DFT results

| Formula | Symmetry | Theory | Unit-cell volume [Å³] | Number of atoms in the cell | Volume per atom [Å³] |
|---|---|---|---|---|---|
| Cd<sub>4</sub>As<sub>2</sub>I<sub>3</sub> | Pa-3 | vdW-DF3-opt2 | 2228 | 72 | 30.95 |